First-principles data

Task: estimate the PBEsol result for cubic NiIrSr2O6 (Fm-3m).
Answer: cell volume (Z = 4) 473.7 Å³

Q: What does PET-OMat-S (machine-learned potential) give for Ag9Pt (P4/mmm)?
A: The cell volume is 175.2 Å³ and the number of atoms in the cell is 10.

Q: What does PBEsol give for orthorhombic BeInN (Cmce)?
A: The cell volume is 315.6 Å³, the number of atoms in the cell is 24 and the volume per atom is 13.15 Å³.

Task: estimate the PBEsol result for monoclinic SnGe3S5Se3 (Cm).
Answer: cell volume (24 atoms) 511.7 Å³

Q: What does r2SCAN+D4 give for trigonal ZrCdN2 (P3m1)?
A: The cell volume (Z = 1) is 55.12 Å³ and the volume per atom is 13.78 Å³.

Q: What does r2SCAN give for Fe2Co3Pt4 (C2/m)?
A: The cell volume is 241.5 Å³ and the number of atoms in the cell is 18.

Task: estimate the r2SCAN result for LiLa2NbO6 (P21/c).
Answer: cell volume 258.0 Å³ and number of atoms in the cell 20

Task: estimate the r2SCAN result for tetragonal ZnCoAs (P4/nmm).
Answer: cell volume 84.66 Å³ and number of atoms in the cell 6

Task: estimate the r2SCAN result for CaPtZn2 (R3m).
Answer: cell volume (hexagonal axes) 248.7 Å³ and number of atoms in the cell 12

Q: What does r2SCAN give for orthorhombic PdMo (Pmma)?
A: The cell volume (4 atoms) is 60.11 Å³.

Task: estimate the PBEsol result for NaCl-type SnAs.
Answer: cell volume (8 atoms) 186.1 Å³

Q: What does LDA give for rhombohedral Pb2NBr (R-3m)?
A: The cell volume (hexagonal axes) is 264.9 Å³ and the number of atoms in the cell is 12.

Task: estimate the MACE-MPA-0 (machine-learned potential) result for tetragonal Cu2AgSc2 (I4/mmm).
Answer: cell volume (10 atoms) 173.8 Å³ and volume per atom 17.38 Å³

Q: What does PBEsol give for cubic AgAuMg2 (Fm-3m)?
A: The cell volume is 277.6 Å³ and the number of atoms in the cell is 16.

Q: What does PET-OMat-S (machine-learned potential) give for WTa2Al9 (Fmmm)?
A: The cell volume (48 atoms) is 753.8 Å³.

Task: estimate the MS2 result for orthorhombic SnSi3Ge4 (Amm2).
Answer: cell volume 367.7 Å³, number of formula units Z 2 and volume per atom 22.98 Å³

Q: What does HSE06 give for cubic ZnMgC (F-43m)?
A: The cell volume is 145.7 Å³ and the number of formula units Z is 4.

Task: estimate the r2SCAN result for monoclinic TiCu2O5 (C2).
Answer: cell volume (96 atoms) 1035 Å³ and volume per atom 10.78 Å³

Task: estimate the r2SCAN result for trigonal Ti2ScCuN4 (P-3m1).
Answer: cell volume (Z = 1) 87.68 Å³

Q: What does r2SCAN+rVV10 give for rhombohedral K33OF31 (R3m)?
A: The cell volume (hexagonal axes, 195 atoms) is 3652 Å³ and the volume per atom is 18.73 Å³.

Task: estimate the PET-MAD-S 1.6 (machine-learned potential) result for monoclinic Sr3BaF8 (C2/m).
Answer: cell volume 409.7 Å³ and number of formula units Z 2

Q: What does rev-vdW-DF2 give for trigonal Al3B3N5As (P3m1) (remark: doubtful: the cells may differ in a second way, such as a distortion that only some of them made, so their differences needn't come from the stated change)?
A: The cell volume is 124.8 Å³ and the number of formula units Z is 1.

Q: What does r2SCAN give for hexagonal In2SrBaGe2 (P6_3/mmc)?
A: The cell volume is 354.7 Å³ and the number of formula units Z is 2.

Q: What does r2SCAN give for tetragonal Ga4CuNi3Ca2 (P-4m2)?
A: The cell volume (10 atoms) is 166.9 Å³.

Q: What does PBEsol give for Mg3Pd4Al2 (P-3m1)?
A: The cell volume (Z = 1) is 137.2 Å³.

Task: estimate the HISS+SOC result for trigonal Zn2SrBa2 (P-3m1).
Answer: cell volume (Z = 1) 201.2 Å³

Q: What does PBEsol give for ordered Hf0.5Zr0.5O2 (Cmmm)?
A: The cell volume (12 atoms) is 150.3 Å³ and the volume per atom is 12.53 Å³.

Task: estimate the r2SCAN result for rock-salt CdS (Fm-3m).
Answer: cell volume 162.2 Å³ and number of atoms in the cell 8

Task: estimate the SCAN+rVV10 result for yavapaiite-type BaGeP2O8.
Answer: cell volume (Z = 2) 306.8 Å³

Q: What does r2SCAN give for tetragonal ScYO2S (P4mm)?
A: The cell volume is 85.48 Å³, the number of atoms in the cell is 5 and the volume per atom is 17.10 Å³.

Task: estimate the r2SCAN result for cubic CoCs3F5 (P-43m).
Answer: cell volume 227.2 Å³ and number of formula units Z 1

Task: estimate the HSE06 result for Ag2ZnSiTe4 (I-4).
Answer: cell volume 482.0 Å³ and number of atoms in the cell 16